Computed values

SevenNet-0 (machine-learned potential) gives TaVIr6Al4 (space group I4/mmm) (+1.2% uniaxial strain along [001]) a frequency of the lowest Γ-point optical mode (negative values denote imaginary frequencies) of 41.32 cm^-1. r2SCAN+rVV10 with HSE06 band edges gives the tetragonal bismuth oxyfluoride (001)/tetragonal barium titanate (100) heterojunction an E_v(BiOF) - E_v(BaTiO3) of -1.06 eV. r2SCAN+U gives Co2Pt3O8 (space group R-3m) a net magnetization of 0.00 μB per atom. r2SCAN+rVV10 shifted to the HSE06 gap predicts that Lu2SnAt2 (space group R-3m) has a calculated absorption threshold measured from the band-gap energy of 0.71 eV, an optical absorption edge at 10 μm⁻¹ (direct transitions only) of 1.09 eV and a photovoltaic efficiency limit of a 0.5 μm film from direct optical transitions of 4.7 %.